Computed values

SnCrNaSe4 (space group Pm)
functional: r²SCAN+rVV10
field gradient Vzz (Na): -0.44 ×10²¹ V/m²
field gradient's asymmetry (Na): 0.69
quadrupole coupling size (Na): 1.11 MHz
highest NQR line (Na): 0.598 MHz
field gradient Vzz (Cr): -0.69 ×10²¹ V/m²
field gradient's asymmetry (Cr): 0.55